Ti2TaS6 (P-31m) by r2SCAN+rVV10 => average Bader charge of Ti 1.80 e, average Bader charge of Ta 2.13 e, average Bader charge of S -0.96 e
Nb2WO6 (P42/mnm) by r2SCAN+U => m_e* in the ab plane 0.99 m_e, electron effective mass along c 1.3 m_e
wurtzite AlN (P63mc), interstitial N by r2SCAN with HSE06 band edges => (2+/3+) charge transition level below the CBM 5.56 eV, (+/2+) charge transition level above the VBM 0.55 eV, (+/2+) charge transition level below the CBM 5.05 eV, (0/+) charge transition level above the VBM 2.35 eV, (0/+) charge transition level below the CBM 3.25 eV
Tl2VBr5 (Cmcm) by r2SCAN+U+rVV10 => V-projected spin moment magnitude from a calculation with spin-orbit coupling 1.86 Bohr magnetons